Computed values

formula; space group; system; method; remark; result
tetragonal ZrSiS (001) on a tetragonal Ba2SnO4 (001) substrate; -; -; r2SCAN+rVV10 with HSE06 band edges; this method failed a lab check: a barrier's change between two metals on one substrate; "electron barrier 3.43 eV; hole barrier 0.99 eV"
Mo2TaNbAs6; Cm, #8; external pressure of 3 GPa; HSE; -; computed band gap 0.00 eV
SrSn2O3; Pcca, #54; -; HSE; -; computed least direct gap 3.00 eV
BaY2Si2O7F2; P-1; Si vacancy, site 2i at 0.27 0.93 0.22; r2SCAN with HSE06 band edges; further charges may be stable; "zero phonon line (hole capture at charge -4) 3.52 eV; relaxation energy (hole capture at charge -4) 1.06 eV; mean phonon energy (hole capture at charge -4) 44 meV; lower bound on the Huang Rhys factor (hole capture at charge -4) 24.0; classical barrier to nonradiative capture (hole capture at charge -4) 1.42 eV; emission peak if radiative (hole capture at charge -4) 2.45 eV"
Sc3Cu4Ge4; Immm, #71; -; r2SCAN, from the optical spectrum; -; plasma energy of the free electrons 3.13 eV
Ga2NSb; Pmc21; -1.2% uniaxial strain along [100]; r²SCAN; -; lowest optical phonon at the zone centre (negative if imaginary) 40.57 cm⁻¹
Ag2Al2SeS3; C2; Sr on Ag's site, in the growth that favours it most; r2SCAN with HSE06 band edges; -; "formation energy with Fermi level at valence band top (charge +1) 0.02 eV; formation energy with Fermi level at valence band top (charge 0) 2.88 eV; formation energy with Fermi level at valence band top (charge -1) 6.18 eV"
C6H10INO2; P-1, #2; -; HSE; -; computed band gap 4.86 eV
V2SiMoC4; P3m1, #156; (0001) in-plane biaxial strain of -1%; GGA-PBEsol; -; lowest optical phonon at the zone centre (negative if imaginary) 71.19 cm⁻¹
Hf7B6C3; Cmmm; -; r²SCAN; -; "permittivity at 633 nm (ε1) 8.3; permittivity at 633 nm (ε2) 20"
wolframite-type scandium niobate; P2/c, #13; Cr_{Sc} center; r2SCAN with HSE06 band edges; -; "transition level above valence band (+3/+2) 1.29 eV; transition level below conduction band (+3/+2) 3.84 eV; transition level above valence band (+2/+1) 1.59 eV; transition level below conduction band (+2/+1) 3.54 eV; transition level above valence band (+1/0) 1.92 eV; transition level below conduction band (+1/0) 3.21 eV"
Ca2GeO4; Pnma; (010) surface, ending in half a plane of Ca over O; r²SCAN; -; "filled surface states above valence top 0.54 eV; empty surface states below conduction bottom 0.27 eV; tensile surface stress averaged over directions 1.0 N/m"
amorphous Si–Ca–O–N (31.4 at.% Si, 8.3 at.% Ca, 38.6 at.% O and 21.7 at.% N); -; -; r2SCAN+rVV10; a learned potential made the glass; "electronic dielectric constant 2.99; static dielectric constant 7.87"
Ag2TeS3; Cc, #9; Cl_{S} center, 4a position with (x, y, z) = (0.26, 0.46, 0.68); r2SCAN with HSE06 band edges; -; "transition level above valence band (+1/0) 1.09 eV; transition level below conduction band (+1/0) 1.19 eV; transition level above valence band (0/-1) 1.24 eV; transition level below conduction band (0/-1) 1.03 eV"
Y2GeO5 (yttrium oxyorthogermanate); C2/c, #15; -; r²SCAN; -; "bulk over shear modulus 1.58; longitudinal sound speed 5.64 km/s; transverse sound speed 3.31 km/s; mean sound speed 3.67 km/s; Debye temperature 452 K; minimum lattice thermal conductivity 1.2 W/(m K)"
TeO2 (tellurium dioxide); Fdd2, #43; Cl_{O} center; r2SCAN with HSE06 band edges; -; "unpaired electrons (charge +1) 0.00; unpaired electrons (charge 0) 1; unpaired electrons (charge -1) 0.00"
Ba3Lu4O9; R32, #155; -; r²SCAN; -; "highest phonon frequency 691 cm-1; highest longitudinal phonon frequency at gamma 691 cm-1; mean phonon frequency 254 cm-1; Debye temperature of the mean phonon frequency 487 K; widest phonon gap 10 cm-1; zero point energy 47.2 meV/atom"
MgFePd2; P4/mmm, #123; -; r²SCAN; -; "interband ε2 (0.5 eV) 60; interband ε2 (0.75 eV) 67; interband ε2 (1 eV) 50; interband ε2 (1.25 eV) 31; interband ε2 (1.5 eV) 26; interband ε2 (2 eV) 21"
AlSbSe3; Cmc21, #36; -; r2SCAN+rVV10; -; "field gradient Vzz (Al) -2.23 ×10²¹ V/m²; field gradient's asymmetry (Al) 0.08; quadrupole coupling size (Al) 7.91 MHz; highest NQR line (Al) 2.37 MHz; field gradient Vzz (Sb) -3.16 ×10²¹ V/m²; field gradient's asymmetry (Sb) 0.79"
Fe11Si5; Pm-3m, #221; Os_{Fe} center (next to 3 Fe and 5 Si), 1 in every 22 substituted; r²SCAN; doubtful; substitution energy -0.29 eV
pseudobrookite Sc2TiO5; -; -; HSE; -; computed band gap 4.99 eV
ZnO (zinc oxide); F-43m, #216; Cr_{Zn} center, at the defect's most favorable μ limit; r2SCAN with HSE06 band edges; further charges may be stable; "formation energy with Fermi level at valence band top (charge +4) -1.52 eV; formation energy with Fermi level at valence band top (charge +3) -2.23 eV; formation energy with Fermi level at valence band top (charge +2) -2.42 eV; formation energy with Fermi level at valence band top (charge +1) -0.69 eV"
Ir6Zn5Ge; Cmmm, #65; -; r²SCAN; -; mean interband ε2 from 800 to 2500 nm 15
amorphous Zr16.7La9.1Si4.9Ti4.2O65.2; -; -; r2SCAN+rVV10; a learned potential made the glass; "electronic dielectric constant 4.28; static dielectric constant 21.4"